Calculated properties

At the HSE06 level, strontium zinc rhodium oxide (Sr3ZnRhO6) in R-3c, No. 167 shows a smallest principal electron effective mass of 4.1 m_e, a largest principal electron effective mass of 5.4 m_e, a DOS effective mass m_d* of the conduction band of 4.8 m_e, an effective density of states at the conduction band edge at 300 K of 2.6e+20 cm^-3, an effective mass of holes of 2.2 m_e and a smallest principal hole effective mass of 1.2 m_e. At the HSE06 level, lanthanum vanadium oxide (La11V4O26) in P-1, No. 2 shows a smallest principal electron effective mass of 8.3 m_e, a DOS effective mass m_d* of the conduction band of 6.9 m_e, an effective density of states at the conduction band edge at 300 K of 4.5e+20 cm^-3, an effective mass of holes of 21 m_e, a smallest principal hole effective mass of 8.9 m_e and a hole DOS effective mass of 5.9 m_e. At the HSE06+SOC level, Cu2HgGeSe2S2 in C2, No. 5 shows a smallest principal electron effective mass of 0.11 m_e, a largest principal electron effective mass of 0.12 m_e, a DOS effective mass m_d* of the conduction band of 0.11 m_e, an effective density of states at the conduction band edge at 300 K of 8.7e+17 cm^-3, an effective mass of holes of 0.53 m_e and a smallest principal hole effective mass of 0.28 m_e.